Task: estimate the r²SCAN result for Ba₂B₅O₉Cl (Pnn2, orthorhombic).
Answer: distance to the next valence band 0.00 eV

Task: estimate the r²SCAN result for ZnCa₂BaS₄ (Cmcm, orthorhombic).
Answer: bulk modulus 55 GPa

Task: estimate the r²SCAN+U result for NiCa₂TeO₆ (P2₁/c, monoclinic).
Answer: isochoric specific heat at 298 K 0.531 J/(g K)

Task: estimate the r²SCAN with HSE06 band edges result for the Au self-interstitial (Auᵢ) in InAuS (P2₁/c, monoclinic) (remark: further charges may be stable).
Answer: transition level above valence band (+1/0) 1.37 eV and transition level below conduction band (+1/0) 0.02 eV